DFT results

r2SCAN shifted to the HSE06 gap predicts that triclinic FeSi4As4 in #1 has a calculated energy difference ΔE (absorption onset minus band gap) of 0.17 eV, a threshold energy for direct absorption of 10 per micrometer of 2.36 eV, a direct absorption coefficient at 589 nm of 4.1 per μm and a photovoltaic efficiency limit of a 0.5 μm film from direct optical transitions of 21.6 %.

r2SCAN+U shifted to the HSE06 gap gives monoclinic Mn5SnO8 in #5 a calculated energy difference ΔE (absorption onset minus band gap) of 0.27 eV, a threshold energy for direct absorption of 10 per micrometer of 1.92 eV, a direct absorption coefficient at 589 nm of 16 per μm and a photovoltaic efficiency limit of a 0.5 μm film from direct optical transitions of 24.9 %.

r2SCAN+U shifted to the HSE06 gap predicts that monoclinic Ca2TiWO6 in #14 has a calculated energy difference ΔE (absorption onset minus band gap) of 0.64 eV, a threshold energy for direct absorption of 10 per micrometer of 1.35 eV and a photovoltaic efficiency limit of a 0.5 μm film from direct optical transitions of 10.5 %.

r2SCAN+U+rVV10 shifted to the HSE06 gap predicts that tetragonal Cs2MnCl4F2 in #139 has a calculated energy difference ΔE (absorption onset minus band gap) of 0.17 eV, a threshold energy for direct absorption of 10 per micrometer of 2.73 eV, a direct absorption coefficient at 589 nm of 0.00 per μm and a photovoltaic efficiency limit of a 0.5 μm film from direct optical transitions of 14.9 %.

r2SCAN+rVV10 shifted to the HSE06 gap gives C13H12Cl2N2OZn in P-1 a calculated energy difference ΔE (absorption onset minus band gap) of 0.04 eV, a threshold energy for direct absorption of 10 per micrometer of 3.04 eV, a direct absorption coefficient at 589 nm of 0.00 per μm and a photovoltaic efficiency limit of a 0.5 μm film from direct optical transitions of 5.2 %.

r2SCAN shifted to the HSE06 gap predicts that alpha-manganese monotelluride in #194 has a calculated energy difference ΔE (absorption onset minus band gap) of 0.85 eV, a threshold energy for direct absorption of 10 per micrometer of 2.36 eV, a direct absorption coefficient at 589 nm of 0.00 per μm and a photovoltaic efficiency limit of a 0.5 μm film from direct optical transitions of 10.0 %.

r2SCAN+rVV10 shifted to the HSE06 gap gives monoclinic K2Cd2TeSe2 in #12 a calculated energy difference ΔE (absorption onset minus band gap) of 1.11 eV, a threshold energy for direct absorption of 10 per micrometer of 2.99 eV, a direct absorption coefficient at 589 nm of 0.91 per μm and a photovoltaic efficiency limit of a 0.5 μm film from direct optical transitions of 18.3 %.

r2SCAN+U shifted to the HSE06 gap predicts that orthorhombic CoSn2O5 in #63 has a calculated energy difference ΔE (absorption onset minus band gap) of 1.17 eV, a threshold energy for direct absorption of 10 per micrometer of 4.54 eV, a direct absorption coefficient at 589 nm of 0.00 per μm and a photovoltaic efficiency limit of a 0.5 μm film from direct optical transitions of 3.7 %.

r2SCAN shifted to the HSE06 gap gives monoclinic IrSbAs in #14 a calculated energy difference ΔE (absorption onset minus band gap) of 0.65 eV, a threshold energy for direct absorption of 10 per micrometer of 1.33 eV, a direct absorption coefficient at 589 nm of 36 per μm and a photovoltaic efficiency limit of a 0.5 μm film from direct optical transitions of 10.4 %.

r2SCAN+U shifted to the HSE06 gap gives triclinic Li3Cr2(PO4)2F2 in #2 a calculated energy difference ΔE (absorption onset minus band gap) of 0.06 eV, a threshold energy for direct absorption of 10 per micrometer of 2.80 eV, a direct absorption coefficient at 589 nm of 0.00 per μm and a photovoltaic efficiency limit of a 0.5 μm film from direct optical transitions of 6.4 %.

r2SCAN+rVV10 shifted to the HSE06 gap gives monoclinic RhSeF in #12 a calculated energy difference ΔE (absorption onset minus band gap) of 0.10 eV, a threshold energy for direct absorption of 10 per micrometer of 2.59 eV, a direct absorption coefficient at 589 nm of 1.6 per μm and a photovoltaic efficiency limit of a 0.5 μm film from direct optical transitions of 19.4 %.

r2SCAN shifted to the HSE06 gap gives monoclinic Tb4N2Se3 in #12 (remark: 4f levels left out) a calculated energy difference ΔE (absorption onset minus band gap) of 0.73 eV, a threshold energy for direct absorption of 10 per micrometer of 3.47 eV, a direct absorption coefficient at 589 nm of 0.00 per μm and a photovoltaic efficiency limit of a 0.5 μm film from direct optical transitions of 7.5 %.

r2SCAN+U shifted to the HSE06 gap predicts that monoclinic NaSr3MoO6 in #15 has a calculated energy difference ΔE (absorption onset minus band gap) of 0.36 eV, a threshold energy for direct absorption of 10 per micrometer of 3.84 eV, a direct absorption coefficient at 589 nm of 4.2 per μm and a photovoltaic efficiency limit of a 0.5 μm film from direct optical transitions of 11.7 %.

r2SCAN shifted to the HSE06 gap predicts that tetragonal AgCd2GaS4 in #121 has a calculated energy difference ΔE (absorption onset minus band gap) of 0.11 eV, a threshold energy for direct absorption of 10 per micrometer of 3.53 eV, a direct absorption coefficient at 589 nm of 0.23 per μm and a photovoltaic efficiency limit of a 0.5 μm film from direct optical transitions of 17.6 %.

r2SCAN+rVV10 shifted to the HSE06 gap gives monoclinic C17H17N3Zn in #15 a calculated energy difference ΔE (absorption onset minus band gap) of 0.02 eV, a threshold energy for direct absorption of 10 per micrometer of 2.73 eV, a direct absorption coefficient at 589 nm of 0.00 per μm and a photovoltaic efficiency limit of a 0.5 μm film from direct optical transitions of 8.3 %.

r2SCAN+rVV10 shifted to the HSE06 gap predicts that orthorhombic BaZnSe2 in #26 has a calculated energy difference ΔE (absorption onset minus band gap) of 0.07 eV, a threshold energy for direct absorption of 10 per micrometer of 3.06 eV, a direct absorption coefficient at 589 nm of 1.8 per μm and a photovoltaic efficiency limit of a 0.5 μm film from direct optical transitions of 20.9 %.

r2SCAN+rVV10 shifted to the HSE06 gap gives triclinic diantimony trisulfide in #2 a calculated energy difference ΔE (absorption onset minus band gap) of 0.35 eV, a threshold energy for direct absorption of 10 per micrometer of 3.00 eV, a direct absorption coefficient at 589 nm of 0.00 per μm and a photovoltaic efficiency limit of a 0.5 μm film from direct optical transitions of 6.3 %.

r2SCAN shifted to the HSE06 gap with spin–orbit coupling predicts that monoclinic Rb3YBi2S6 in #12 has a calculated energy difference ΔE (absorption onset minus band gap) of 0.27 eV, a threshold energy for direct absorption of 10 per micrometer of 2.58 eV, a direct absorption coefficient at 589 nm of 0.00 per μm and a photovoltaic efficiency limit of a 0.5 μm film from direct optical transitions of 13.2 %.

r2SCAN+U shifted to the HSE06 gap gives monoclinic CoTiV4O12 in #5 a calculated energy difference ΔE (absorption onset minus band gap) of 0.21 eV, a threshold energy for direct absorption of 10 per micrometer of 4.16 eV, a direct absorption coefficient at 589 nm of 0.00 per μm and a photovoltaic efficiency limit of a 0.5 μm film from direct optical transitions of 9.3 %.

r2SCAN+rVV10 shifted to the HSE06 gap predicts that orthorhombic KZnNpS3 in #63 has a calculated energy difference ΔE (absorption onset minus band gap) of 0.12 eV, a threshold energy for direct absorption of 10 per micrometer of 2.36 eV and a photovoltaic efficiency limit of a 0.5 μm film from direct optical transitions of 25.0 %.

r2SCAN+rVV10 shifted to the HSE06 gap gives tetragonal Cu2CrS4 in #121 a calculated energy difference ΔE (absorption onset minus band gap) of 0.39 eV, a threshold energy for direct absorption of 10 per micrometer of 1.76 eV, a direct absorption coefficient at 589 nm of 25 per μm and a photovoltaic efficiency limit of a 0.5 μm film from direct optical transitions of 21.5 %.

r2SCAN+rVV10 shifted to the HSE06 gap gives orthorhombic Fr2PdS2 in #71 a calculated energy difference ΔE (absorption onset minus band gap) of 0.70 eV, a threshold energy for direct absorption of 10 per micrometer of 3.28 eV, a direct absorption coefficient at 589 nm of 0.00 per μm and a photovoltaic efficiency limit of a 0.5 μm film from direct optical transitions of 5.5 %.

r2SCAN+rVV10 shifted to the HSE06 gap gives triclinic C12H6N4 in #2 a calculated energy difference ΔE (absorption onset minus band gap) of 0.01 eV, a threshold energy for direct absorption of 10 per micrometer of 3.56 eV, a direct absorption coefficient at 589 nm of 0.00 per μm and a photovoltaic efficiency limit of a 0.5 μm film from direct optical transitions of 1.1 %.

r2SCAN+rVV10 shifted to the HSE06 gap gives triclinic K2NaIBr6 in #2 a calculated energy difference ΔE (absorption onset minus band gap) of 0.10 eV, a threshold energy for direct absorption of 10 per micrometer of 2.48 eV, a direct absorption coefficient at 589 nm of 0.00 per μm and a photovoltaic efficiency limit of a 0.5 μm film from direct optical transitions of 12.5 %.

r2SCAN+rVV10 shifted to the HSE06 gap predicts that Rb2BaSnTe4 in I-42m has a calculated energy difference ΔE (absorption onset minus band gap) of 0.61 eV, a threshold energy for direct absorption of 10 per micrometer of 2.56 eV, a direct absorption coefficient at 589 nm of 0.13 per μm and a photovoltaic efficiency limit of a 0.5 μm film from direct optical transitions of 12.4 %.

r2SCAN shifted to the HSE06 gap predicts that NaPbCuF6 in P312 has a calculated energy difference ΔE (absorption onset minus band gap) of 0.13 eV, a threshold energy for direct absorption of 10 per micrometer of 2.48 eV, a direct absorption coefficient at 589 nm of 0.00 per μm and a photovoltaic efficiency limit of a 0.5 μm film from direct optical transitions of 12.6 %.

r2SCAN shifted to the HSE06 gap predicts that monoclinic K2IrH2F8 in #14 has a calculated energy difference ΔE (absorption onset minus band gap) of 0.05 eV, a threshold energy for direct absorption of 10 per micrometer of 5.68 eV, a direct absorption coefficient at 589 nm of 0.00 per μm and a photovoltaic efficiency limit of a 0.5 μm film from direct optical transitions of 3.2 %.

r2SCAN+rVV10 shifted to the HSE06 gap predicts that triclinic C11H11IN4O in #2 has a calculated energy difference ΔE (absorption onset minus band gap) of 0.15 eV, a threshold energy for direct absorption of 10 per micrometer of 3.88 eV, a direct absorption coefficient at 589 nm of 0.00 per μm and a photovoltaic efficiency limit of a 0.5 μm film from direct optical transitions of 8.0 %.

r2SCAN+rVV10 shifted to the HSE06 gap predicts that tetragonal RuBi4I2 in #87 has a calculated energy difference ΔE (absorption onset minus band gap) of 0.25 eV, a threshold energy for direct absorption of 10 per micrometer of 1.62 eV, a direct absorption coefficient at 589 nm of 23 per μm and a photovoltaic efficiency limit of a 0.5 μm film from direct optical transitions of 26.6 %.

r2SCAN+rVV10 shifted to the HSE06 gap gives triclinic C40H28N2NiO6 in #2 a calculated energy difference ΔE (absorption onset minus band gap) of 0.09 eV, a threshold energy for direct absorption of 10 per micrometer of 2.53 eV, a direct absorption coefficient at 589 nm of 0.00 per μm and a photovoltaic efficiency limit of a 0.5 μm film from direct optical transitions of 17.5 %.

r2SCAN shifted to the HSE06 gap predicts that TlCoNbSe3 in P21/m has a calculated energy difference ΔE (absorption onset minus band gap) of 0.07 eV, a direct absorption coefficient at 589 nm of 24 per μm and a photovoltaic efficiency limit of a 0.5 μm film from direct optical transitions of 27.1 %.

r2SCAN+rVV10 shifted to the HSE06 gap gives Bi4MnS7 in C2/m a calculated energy difference ΔE (absorption onset minus band gap) of 0.58 eV, a threshold energy for direct absorption of 10 per micrometer of 2.52 eV, a direct absorption coefficient at 589 nm of 1.0 per μm and a photovoltaic efficiency limit of a 0.5 μm film from direct optical transitions of 15.4 %.